Formula & Symmetry & Theory & Bulk over shear modulus & Longitudinal sound speed [km/s] & Transverse sound speed [km/s] & Mean sound speed [km/s] & Debye temperature [K] & Minimum lattice thermal conductivity [W/(m K)] \\
\hline
Eu(SeO3)Cl & Pnma, No. 62 & r²SCAN & 2.36 & 3.67 & 1.91 & 2.14 & 237 & 0.58 \\